compound & space group & theory & remark & result \\
\hline
Tl3LaEr2Te6 & C2/m & HSE06 & 4f levels left out & theoretical lowest direct bandgap 1.68 eV; theoretical band gap in the presence of spin-orbit coupling 0.98 eV; theoretical minimum direct band gap with spin-orbit coupling 1.48 eV \\
rhombohedral Tl2PuBrCl4 & R-3m, No. 166 & HSE06 & - & theoretical lowest direct bandgap 2.90 eV \\
cubic BaLaMgTaO6 & F-43m, No. 216 & HSE06 & - & theoretical lowest direct bandgap 5.10 eV; theoretical band gap in the presence of spin-orbit coupling 5.06 eV; theoretical minimum direct band gap with spin-orbit coupling 5.06 eV \\
SrZn2As2 & P-3m1 & HSE06 & - & theoretical lowest direct bandgap 1.19 eV \\